DFT results

ordered Ba$_{0.75}$Ca$_{0.25}$Al$_{2}$ (R3m) by r²SCAN => plasma frequency 4.42 eV, rms Fermi velocity 6.12 ×10⁵ m/s, resistivity times mean free path 16.1 ×10⁻¹⁶ Ω m², lowest plasma frequency 4.18 eV, highest plasma frequency 4.54 eV, resistivity times mean free path along best axis 15.2 ×10⁻¹⁶ Ω m²
BaPdSnSb (Cmcm) by r²SCAN+rVV10 => plasma frequency 3.70 eV, rms Fermi velocity 5.97 ×10⁵ m/s, resistivity times mean free path 23.2 ×10⁻¹⁶ Ω m², lowest plasma frequency 2.43 eV, highest plasma frequency 4.35 eV, resistivity times mean free path along best axis 17.4 ×10⁻¹⁶ Ω m²
Y$_{6}$AuBi$_{2}$ (P$\bar{6}$2m) by r²SCAN+rVV10 => plasma frequency 2.16 eV, rms Fermi velocity 2.92 ×10⁵ m/s, resistivity times mean free path 33.6 ×10⁻¹⁶ Ω m², lowest plasma frequency 1.36 eV, highest plasma frequency 3.22 eV, resistivity times mean free path along best axis 16.0 ×10⁻¹⁶ Ω m²
Ca$_{3}$Al$_{2}$Sn$_{2}$ (Immm) by r²SCAN => plasma frequency 2.58 eV, rms Fermi velocity 5.24 ×10⁵ m/s, resistivity times mean free path 40.1 ×10⁻¹⁶ Ω m², lowest plasma frequency 1.13 eV, highest plasma frequency 3.08 eV, resistivity times mean free path along best axis 25.6 ×10⁻¹⁶ Ω m²
Sr$_{2}$AuSi$_{2}$ (C2/m) by r²SCAN => plasma frequency 2.45 eV, rms Fermi velocity 3.71 ×10⁵ m/s, resistivity times mean free path 33.5 ×10⁻¹⁶ Ω m², lowest plasma frequency 1.51 eV, highest plasma frequency 3.34 eV, resistivity times mean free path along best axis 20.1 ×10⁻¹⁶ Ω m²
Mn$_{3}$Ir$_{4}$Al (Pmmm) by r²SCAN => plasma frequency 3.21 eV, rms Fermi velocity 3.33 ×10⁵ m/s, resistivity times mean free path 19.7 ×10⁻¹⁶ Ω m², lowest plasma frequency 0.38 eV, highest plasma frequency 4.29 eV, resistivity times mean free path along best axis 10.9 ×10⁻¹⁶ Ω m²
Sc$_{2}$Hf$_{3}$Fe$_{2}$ (C2/m) by r²SCAN => plasma frequency 2.26 eV, rms Fermi velocity 2.20 ×10⁵ m/s, resistivity times mean free path 22.5 ×10⁻¹⁶ Ω m², lowest plasma frequency 1.40 eV, highest plasma frequency 2.72 eV, resistivity times mean free path along best axis 16.2 ×10⁻¹⁶ Ω m²
ordered FrCd$_{0.5}$Zn$_{1.5}$F$_{6}$ (R$\bar{3}$m) by r²SCAN => plasma frequency 1.52 eV, rms Fermi velocity 2.52 ×10⁵ m/s, resistivity times mean free path 58.6 ×10⁻¹⁶ Ω m², lowest plasma frequency 1.24 eV, highest plasma frequency 1.64 eV, resistivity times mean free path along best axis 53.8 ×10⁻¹⁶ Ω m²
HfNbMo (I4mm) by r²SCAN => plasma frequency 5.29 eV, rms Fermi velocity 4.02 ×10⁵ m/s, resistivity times mean free path 7.89 ×10⁻¹⁶ Ω m², lowest plasma frequency 3.78 eV, highest plasma frequency 5.91 eV, resistivity times mean free path along best axis 6.44 ×10⁻¹⁶ Ω m²
Ba2PdSn6 (P-3m1) by r²SCAN => plasma frequency 3.78 eV, rms Fermi velocity 6.73 ×10⁵ m/s, resistivity times mean free path 24.8 ×10⁻¹⁶ Ω m², lowest plasma frequency 3.22 eV, highest plasma frequency 4.03 eV, resistivity times mean free path along best axis 21.8 ×10⁻¹⁶ Ω m²
V$_{3}$Au (Cmmm) by r²SCAN => plasma frequency 2.67 eV, rms Fermi velocity 2.54 ×10⁵ m/s, resistivity times mean free path 19.8 ×10⁻¹⁶ Ω m², lowest plasma frequency 2.52 eV, highest plasma frequency 2.84 eV, resistivity times mean free path along best axis 17.6 ×10⁻¹⁶ Ω m²
Mn$_{4}$ZnSiC$_{2}$ (P$\bar{6}$m2) by r²SCAN => plasma frequency 1.25 eV, rms Fermi velocity 2.64 ×10⁵ m/s, resistivity times mean free path 91.1 ×10⁻¹⁶ Ω m², lowest plasma frequency 1.23 eV, highest plasma frequency 1.26 eV, resistivity times mean free path along best axis 80.8 ×10⁻¹⁶ Ω m²